With r2SCAN + SOC, we obtain for positive charge carriers (holes) in Ag2SnTe3 (space group Cmc2_1, orthorhombic) (remark: The undoped crystal's own electrons and holes change the coefficient by 10 μV/K or more up to 10¹⁸ per cm³ at 300 K, up to 10¹⁹ at 600 K and up to 10²⁰ at 900 K, and the second set's often at heavier doping and lower temperature too. Those values, of which some even have their sign reversed, hang on the gap, and on giving electrons and holes the same relaxation time. r2SCAN usually makes a gap too narrow. HSE06 gives these bands a gap of 0.38 eV) a thermoelectric power (TEP) at 900 K with doping of 1e+18 per cubic centimetre of -41 uV/K, a thermoelectric power (TEP) at 900 K with doping of 1e+19 per cubic centimetre of 5 uV/K, a thermoelectric power (TEP) at 900 K with doping of 1e+20 per cubic centimetre of 189 uV/K and a thermoelectric power (TEP) at 900 K with doping of 1e+21 per cubic centimetre of 95 uV/K.
Calculations on n-type carriers in Cu2HfSe3 (space group C2/m, monoclinic) with HSE06 + SOC yield a thermoelectric power (TEP) at 900 K with doping of 1e+18 per cubic centimetre of -632 uV/K, a thermoelectric power (TEP) at 900 K with doping of 1e+19 per cubic centimetre of -439 uV/K, a thermoelectric power (TEP) at 900 K with doping of 1e+20 per cubic centimetre of -245 uV/K and a thermoelectric power (TEP) at 900 K with doping of 1e+21 per cubic centimetre of -73 uV/K.
With HSE06 + SOC, we obtain for n-type carriers in Ag2SSnTe2 (space group Cmc2_1, orthorhombic) a thermoelectric power (TEP) at 900 K with doping of 1e+18 per cubic centimetre of -240 uV/K, a thermoelectric power (TEP) at 900 K with doping of 1e+19 per cubic centimetre of -214 uV/K and a thermoelectric power (TEP) at 900 K with doping of 1e+20 per cubic centimetre of -127 uV/K.
With r2SCAN + SOC, we obtain for positive charge carriers (holes) in BeCdS2 (space group Pmc2_1, orthorhombic) a thermoelectric power (TEP) at 900 K with doping of 1e+18 per cubic centimetre of 670 uV/K, a thermoelectric power (TEP) at 900 K with doping of 1e+19 per cubic centimetre of 472 uV/K, a thermoelectric power (TEP) at 900 K with doping of 1e+20 per cubic centimetre of 280 uV/K and a thermoelectric power (TEP) at 900 K with doping of 1e+21 per cubic centimetre of 130 uV/K.
With r2SCAN + SOC, we obtain for positive charge carriers (holes) in H7K2O9P3 (space group P-1, triclinic) (remark: The holes are so heavy that they may hop rather than move in bands, which the calculation assumes) a thermoelectric power (TEP) at 900 K with doping of 1e+18 per cubic centimetre of 840 uV/K, a thermoelectric power (TEP) at 900 K with doping of 1e+19 per cubic centimetre of 641 uV/K, a thermoelectric power (TEP) at 900 K with doping of 1e+20 per cubic centimetre of 443 uV/K and a thermoelectric power (TEP) at 900 K with doping of 1e+21 per cubic centimetre of 243 uV/K.
With r2SCAN + SOC, we obtain for positive charge carriers (holes) in CuHoPb (space group P6_3mc, hexagonal) (remark: The undoped crystal's own electrons and holes change the coefficient by 10 μV/K or more up to 10²⁰ per cm³ at 300 K, up to 10²⁰ at 600 K and up to 10²¹ at 900 K, and the second set's often at heavier doping and lower temperature too. Those values, of which some even have their sign reversed, hang on the overlap, and on giving electrons and holes the same relaxation time. r2SCAN can close a real gap. In the DFT code and without spin-orbit coupling, HSE06 gives these bands no gap) a thermoelectric power (TEP) at 900 K with doping of 1e+18 per cubic centimetre of -34 uV/K, a thermoelectric power (TEP) at 900 K with doping of 1e+19 per cubic centimetre of -34 uV/K, a thermoelectric power (TEP) at 900 K with doping of 1e+20 per cubic centimetre of -32 uV/K and a thermoelectric power (TEP) at 900 K with doping of 1e+21 per cubic centimetre of 10 uV/K.
With r2SCAN + SOC, we obtain for holes in Mg3ZnO4 (space group P4/mmm) a thermoelectric power (TEP) at 900 K with doping of 1e+18 per cubic centimetre of 702 uV/K, a thermoelectric power (TEP) at 900 K with doping of 1e+19 per cubic centimetre of 504 uV/K, a thermoelectric power (TEP) at 900 K with doping of 1e+20 per cubic centimetre of 306 uV/K and a thermoelectric power (TEP) at 900 K with doping of 1e+21 per cubic centimetre of 114 uV/K.
Calculations on positive charge carriers (holes) in F5K2Sb (space group Cmcm, orthorhombic) with r2SCAN + SOC (remark: The holes are so heavy that they may hop rather than move in bands, which the calculation assumes) yield a thermoelectric power (TEP) at 900 K with doping of 1e+18 per cubic centimetre of 826 uV/K, a thermoelectric power (TEP) at 900 K with doping of 1e+19 per cubic centimetre of 628 uV/K, a thermoelectric power (TEP) at 900 K with doping of 1e+20 per cubic centimetre of 429 uV/K and a thermoelectric power (TEP) at 900 K with doping of 1e+21 per cubic centimetre of 229 uV/K.
Calculations on holes in FeSi-type RuSi (space group P213) with HSE06 + SOC yield a thermoelectric power (TEP) at 900 K with doping of 1e+18 per cubic centimetre of 18 uV/K, a thermoelectric power (TEP) at 900 K with doping of 1e+19 per cubic centimetre of 95 uV/K, a thermoelectric power (TEP) at 900 K with doping of 1e+20 per cubic centimetre of 328 uV/K and a thermoelectric power (TEP) at 900 K with doping of 1e+21 per cubic centimetre of 188 uV/K.
Calculations on n-type carriers in Ga3N5Sr3 (space group P-1, triclinic) with HSE06 + SOC yield a thermoelectric power (TEP) at 900 K with doping of 1e+18 per cubic centimetre of -456 uV/K, a thermoelectric power (TEP) at 900 K with doping of 1e+19 per cubic centimetre of -262 uV/K and a thermoelectric power (TEP) at 900 K with doping of 1e+20 per cubic centimetre of -101 uV/K.
With HSE06 + SOC, we obtain for positive charge carriers (holes) in H5K3Pd (space group P4/mbm, tetragonal) a thermoelectric power (TEP) at 900 K with doping of 1e+18 per cubic centimetre of 738 uV/K, a thermoelectric power (TEP) at 900 K with doping of 1e+19 per cubic centimetre of 539 uV/K, a thermoelectric power (TEP) at 900 K with doping of 1e+20 per cubic centimetre of 343 uV/K and a thermoelectric power (TEP) at 900 K with doping of 1e+21 per cubic centimetre of 159 uV/K.
With HSE06 + SOC, we obtain for positive charge carriers (holes) in La3O6Y (space group R-3, rhombohedral) (remark: The holes are so heavy that they may hop rather than move in bands, which the calculation assumes) a thermoelectric power (TEP) at 900 K with doping of 1e+18 per cubic centimetre of 869 uV/K, a thermoelectric power (TEP) at 900 K with doping of 1e+19 per cubic centimetre of 671 uV/K, a thermoelectric power (TEP) at 900 K with doping of 1e+20 per cubic centimetre of 472 uV/K and a thermoelectric power (TEP) at 900 K with doping of 1e+21 per cubic centimetre of 274 uV/K.
With HSE06 + SOC, we obtain for n-type carriers in MoN2Zn (space group P6_3mc, hexagonal) a thermoelectric power (TEP) at 900 K with doping of 1e+18 per cubic centimetre of -171 uV/K, a thermoelectric power (TEP) at 900 K with doping of 1e+19 per cubic centimetre of -405 uV/K, a thermoelectric power (TEP) at 900 K with doping of 1e+20 per cubic centimetre of -299 uV/K and a thermoelectric power (TEP) at 900 K with doping of 1e+21 per cubic centimetre of -131 uV/K.
With HSE06 + SOC, we obtain for holes in Cs2KRh(CN)6 (space group P21/c) (remark: The holes are so heavy that they may hop rather than move in bands, which the calculation assumes) a thermoelectric power (TEP) at 900 K with doping of 1e+18 per cubic centimetre of 816 uV/K, a thermoelectric power (TEP) at 900 K with doping of 1e+19 per cubic centimetre of 618 uV/K, a thermoelectric power (TEP) at 900 K with doping of 1e+20 per cubic centimetre of 419 uV/K and a thermoelectric power (TEP) at 900 K with doping of 1e+21 per cubic centimetre of 220 uV/K.
With HSE06 + SOC, we obtain for n-type carriers in ordered Sc2Se0.5S2.5 (space group C2/m, monoclinic) a thermoelectric power (TEP) at 900 K with doping of 1e+18 per cubic centimetre of -522 uV/K, a thermoelectric power (TEP) at 900 K with doping of 1e+19 per cubic centimetre of -381 uV/K and a thermoelectric power (TEP) at 900 K with doping of 1e+20 per cubic centimetre of -185 uV/K.
Calculations on n-type carriers in Bi2Pb2Se5 (space group P-3m1, trigonal) with r2SCAN + SOC (remark: The undoped crystal's own electrons and holes change the coefficient by 10 μV/K or more up to 10¹⁹ per cm³ at 600 K and up to 10¹⁹ at 900 K, and the second set's often at heavier doping and lower temperature too. Those values, of which some even have their sign reversed, hang on the gap, and on giving electrons and holes the same relaxation time. r2SCAN usually makes a gap too narrow. HSE06 gives these bands a gap of 0.30 eV) yield a thermoelectric power (TEP) at 900 K with doping of 1e+20 per cubic centimetre of -126 uV/K.